DFT results

When the Al(110)/SrHfO3(001) interface, lattice match 3 is calculated with r2SCAN+rVV10 with HSE06 band edges (remark: this method failed a lab check: a barrier's change between two metals on one substrate), the φ_Bn is 1.68 eV and the φ_Bp is 4.06 eV.
We ran r2SCAN+rVV10 with HSE06 band edges on monolayer GeSe on Pt3Sn(111) (remark: the sheet didn't stay whole; this method failed a lab check: a barrier's change between two contacts, against spectra) and found that its φ_Bn is 1.227 eV and its φ_Bp is 0.643 eV.
We ran r2SCAN with hybrid band edges on amorphous Zr0.6Si0.4O1.71N0.19 on GaN (remark: a learned potential made the glass; this method failed a lab check: barrier for electrons) and found that its ΔE_c (Zr0.6Si0.4O1.71N0.19 relative to GaN) is 1.889 eV.
We ran r2SCAN+rVV10 with HSE06 band edges on the Al(111)/Sr2Si(010) interface (remark: this method failed a lab check: a barrier's change between two metals on one substrate) and found that its φ_Bn is 0.343 eV and its φ_Bp is 0.448 eV.
We ran r2SCAN+rVV10 with HSE06 band edges on the Nb(110)/ZnTe(110) interface (remark: this method failed a lab check: a barrier's change between two metals on one substrate) and found that its φ_Bn is 0.746 eV and its φ_Bp is 1.29 eV.
When La3In on Si(001) is calculated with r2SCAN with HSE06 band edges (remark: this method failed its lab check), the φ_Bn is 0.10 eV and the φ_Bp is 1.02 eV.
We ran r2SCAN with HSE06 band edges on Nb3Os/Ge(110) (remark: this method failed its lab check) and found that its φ_Bn is 0.60 eV and its φ_Bp is 0.06 eV.
We ran HSE on P in place of Si at the interface of NiSi(001) on Si(001) (1.12×10¹⁴ per cm²) (remark: an idealized interface; the same calculation in r2SCAN failed its lab check) and found that its n-type Schottky barrier height is 0.73 eV and its barrier height for hole injection from the contact is 0.42 eV.
When the Zr5Te4(100)/hexagonal BN(0001) interface is calculated with r2SCAN+rVV10 with HSE06 band edges (remark: this method failed a lab check: a barrier's change between two metals on one substrate), the φ_Bn is 2.23 eV and the φ_Bp is 3.29 eV.
We ran r2SCAN with HSE06 band edges on PtSn/Si(110) (remark: this method failed its lab check) and found that its φ_Bn is 0.65 eV and its φ_Bp is 0.47 eV.
We ran r2SCAN with HSE06 band edges on LaB6 on 3C-SiC(110) (remark: this method failed its lab check) and found that its φ_Bn is 0.41 eV and its φ_Bp is 1.81 eV.
We ran r2SCAN with HSE06 band edges on NiAl/Si(001) (remark: this method failed its lab check) and found that its φ_Bn is 0.47 eV and its φ_Bp is 0.64 eV.
When a Pb(001)/HfO2(210) (polar orthorhombic hafnia structure) stack is calculated with r2SCAN+rVV10 with HSE06 band edges, the φ_Bn is 2.44 eV.
When the Sb(0001)/GeAsSe(001) interface is calculated with r2SCAN+rVV10 with HSE06 band edges (remark: this method failed a lab check: a barrier's change between two metals on one substrate), the φ_Bn is 0.47 eV and the φ_Bp is 1.80 eV.
When the Pt(111)/GaS(0001) interface is calculated with r2SCAN+rVV10 with HSE06 band edges (remark: this method failed a lab check: a barrier's change between two metals on one substrate), the φ_Bn is 0.802 eV and the φ_Bp is 1.48 eV.
When the Ta2Se3(10-1)/Sm2O2S(0001) interface is calculated with r2SCAN+rVV10 with HSE06 band edges (remark: this method failed a lab check: a barrier's change between two metals on one substrate; 4f levels left out), the φ_Bn is 1.48 eV and the φ_Bp is 2.45 eV.